First-principles data

* P63/mmc Ti2GaC(10-10) on P42/mnm SnO2(110): r2SCAN+rVV10 with HSE06 band edges (remark: this method failed a lab check: a barrier's change between two metals on one substrate) barrier height ΦBn -0.500 eV, barrier height ΦBp 3.35 eV
* Fm-3m Ca(110) on P63mc GaN(11-20): r2SCAN+rVV10 with HSE06 band edges (remark: this method failed a lab check: a barrier's change between two metals on one substrate) barrier height ΦBn 0.991 eV, barrier height ΦBp 2.21 eV
* cubic NdTe(100)/cubic Y2Ti2O7(100) contact: r2SCAN+rVV10 with HSE06 band edges (remark: this method failed a lab check: a barrier's change between two metals on one substrate; 4f levels left out) barrier height ΦBn 0.338 eV, barrier height ΦBp 4.16 eV
* P4/mmm TiAl(110) on P-3m1 CaZn2As2(10-11): r2SCAN+rVV10 with HSE06 band edges (remark: this method failed a lab check: a barrier's change between two metals on one substrate) barrier height ΦBn 0.58 eV, barrier height ΦBp 0.63 eV
* tetragonal Ta2Si(101)/orthorhombic Sr2SnS4(010) contact: r2SCAN+rVV10 with HSE06 band edges (remark: this method failed a lab check: a barrier's change between two metals on one substrate) barrier height ΦBn 1.09 eV, barrier height ΦBp 2.50 eV
* amorphous Sc2Zr2O7/1L WSe2 interface: r2SCAN with hybrid band edges (remark: a learned potential made the glass; this method failed its lab check) conduction band offset (Sc2Zr2O7 relative to WSe2) 1.65 eV, valence band offset (barrier for holes) 2.384 eV
* orthorhombic NbB(010)/tetragonal InGaAs2(100) [zincblende (110)] contact, fit 2: r2SCAN+rVV10 with HSE06 band edges (remark: this method failed a lab check: a barrier's change between two metals on one substrate) barrier height ΦBn 0.150 eV, barrier height ΦBp 0.409 eV
* tetragonal TiAl3(112)/cubic HfO2(110) contact: r2SCAN+rVV10 with HSE06 band edges (remark: this method failed a lab check: a barrier's change between two metals on one substrate) barrier height ΦBn 1.06 eV, barrier height ΦBp 4.37 eV
* amorphous AlNbO4 on GaN: r2SCAN with hybrid band edges (remark: a learned potential made the glass; this method failed a lab check: barrier for electrons) conduction band offset (AlNbO4 relative to GaN) 1.295 eV
* 1L MoTe2 on a ZrSiTe electrode: r2SCAN+rVV10 with HSE06 band edges (remark: this method failed a lab check: a barrier's change between two contacts, against spectra) barrier height ΦBn 1.17 eV, barrier height ΦBp 0.207 eV
* cubic CuAu3(110)/cubic SrF2(110) contact: r2SCAN+rVV10 with HSE06 band edges (remark: this method failed a lab check: a barrier's change between two metals on one substrate) barrier height ΦBn 3.22 eV, barrier height ΦBp 5.85 eV
* amorphous Hf0.6Sc0.4O1.8/GaN interface: r2SCAN with hybrid band edges (remark: a learned potential made the glass; this method failed a lab check: barrier for electrons) conduction band offset (Hf0.6Sc0.4O1.8 relative to GaN) 1.964 eV